{"formula": "MnAuF6", "sg": "I4/mmm", "xc": "r²SCAN", "volume of the conventional unit cell (Z = 2) [Å³]": 265.8, "volume per atom [Å³]": 16.61}
{"formula": "H4CoO2Cl2", "sg": "C2/m", "xc": "PBEsol", "unit cell volume [Å³]": 226.0, "number of formula units Z": 2}
{"formula": "CoNi3Al2", "sg": "P2/m", "xc": "PBEsol", "volume of the conventional unit cell (6 atoms) [Å³]": 67.37}
{"formula": "Hf2Te", "sg": "P4/nmm", "xc": "r2SCAN+rVV10", "cell volume V [Å³]": 146.4, "number of atoms in the cell": 6, "volume per atom [Å³]": 24.40}
{"formula": "Hf3Ti3CoSb2", "sg": "P-62m", "xc": "r²SCAN", "unit cell volume (Z = 1) [Å³]": 170.8}
{"formula": "Y2TcOs3", "sg": "P6_3/mmc", "xc": "r²SCAN", "unit-cell volume [Å³]": 215.8, "number of atoms in the cell": 12}
{"formula": "LaY5PSb5", "sg": "Cm", "xc": "PBEsol", "cell volume V (Z = 2) [Å³]": 677.5}
{"formula": "CdHgSTe", "sg": "P3m1", "xc": "PBEsol", "unit cell volume [Å³]": 118.8, "number of atoms in the cell": 4}
{"formula": "Ag2ScO4", "sg": "C2/c", "xc": "r²SCAN", "cell volume [Å³]": 323.4, "number of formula units Z": 4, "volume per atom [Å³]": 11.55}
{"formula": "CIN", "sg": "P4/nmm", "xc": "PET-MAD-S 1.6+D3(BJ) (machine-learned potential)", "unit cell volume (Z = 2) [Å³]": 160.6}
{"formula": "Fe2Al", "sg": "C2/m", "xc": "r²SCAN", "volume of the unit cell (Z = 4) [Å³]": 150.1, "volume per atom [Å³]": 12.51}
{"formula": "CaAl2Te4", "sg": "I422", "xc": "HSE06", "conventional cell volume [Å³]": 442.4, "number of atoms in the cell": 14}
{"formula": "NaTaMoO6", "sg": "Cc", "xc": "HSE06", "cell volume V (36 atoms) [Å³]": 515.2}
{"formula": "Be3Hg3SeTe5", "sg": "P3m1", "xc": "r²SCAN", "conventional cell volume [Å³]": 333.8, "number of atoms in the cell": 12}
{"formula": "Li3Ni2F7", "sg": "Cmc21", "xc": "r2SCAN+U", "unit cell volume [Å³]": 474.2, "number of formula units Z": 4, "volume per atom [Å³]": 9.880}
{"formula": "AgCrS2", "sg": "R-3m", "xc": "PET-OMat-S (machine-learned potential)", "unit cell volume (hexagonal axes) [Å³]": 237.1, "number of atoms in the cell": 12, "volume per atom [Å³]": 19.76}
{"formula": "MnFePtNi", "sg": "Pmm2", "xc": "r²SCAN", "unit cell volume (4 atoms) [Å³]": 52.90}
{"formula": "UO3", "sg": "P2/m", "xc": "r²SCAN", "cell volume V [Å³]": 370.8, "number of formula units Z": 5}
{"formula": "BaSO3", "sg": "P21/m", "xc": "PBEsol", "unit cell volume [Å³]": 159.1, "number of atoms in the cell": 10, "volume per atom [Å³]": 15.91}
{"formula": "CuAu-ordered GaAs0.5Sb0.5", "xc": "PW91", "volume of the conventional unit cell [Å³]": 109.2, "number of atoms in the cell": 4}
{"formula": "Al2AgCu", "sg": "P-6m2", "xc": "PBEsol", "volume of the conventional unit cell (4 atoms) [Å³]": 59.41, "volume per atom [Å³]": 14.85}
{"formula": "Zr2AsP", "sg": "P63/mmc", "xc": "r²SCAN", "cell volume V [Å³]": 155.7, "number of atoms in the cell": 8, "volume per atom [Å³]": 19.46}
{"formula": "Mg2Pb", "sg": "Fm-3m", "xc": "PBEsol", "unit cell volume [Å³]": 318.3, "number of formula units Z": 4}
{"formula": "RuCo2", "sg": "C2/m", "xc": "SevenNet-l3i5 (machine-learned potential)", "volume of the unit cell (12 atoms) [Å³]": 145.6}
{"formula": "Sr6Nb2O11", "sg": "P1", "xc": "HSE06", "unit cell volume (Z = 2) [Å³]": 584.1, "volume per atom [Å³]": 15.37}
{"formula": "Nb2Mn3Pd", "sg": "Ama2", "xc": "r²SCAN", "conventional cell volume [Å³]": 367.0, "number of formula units Z": 4}
{"formula": "Sn3Sb4", "sg": "P6_3/m", "xc": "PET-MAD-S 1.6 (machine-learned potential)", "volume of the conventional unit cell [Å³]": 551.3, "number of atoms in the cell": 14}
{"formula": "Cd2Bi2O7", "sg": "Fd-3m", "xc": "MACE-MPA-0 (machine-learned potential)", "cell volume V (88 atoms) [Å³]": 1280}
{"formula": "SnPbCd2SeTe3", "sg": "Pm", "xc": "BEEF-vdW", "volume of the conventional unit cell [Å³]": 290.5, "number of formula units Z": 1}
{"formula": "alpha-cristobalite SiO2", "sg": "P4_12_12", "xc": "BKS (force field)", "cell volume V (Z = 4) [Å³]": 158.1}
{"formula": "La2Cu4Zn3Ga", "sg": "P-4m2", "xc": "r²SCAN", "unit cell volume [Å³]": 181.7, "number of atoms in the cell": 10}
{"formula": "ZrSeS", "sg": "P3m1", "xc": "r2SCAN+rVV10", "unit-cell volume (Z = 1) [Å³]": 72.69, "volume per atom [Å³]": 24.23}